crystal, space group, theory, "cell volume (hexagonal axes, Z = 3) [Å³]"
InYO2 (indium yttrium oxide), R-3m, HSE06, 199.6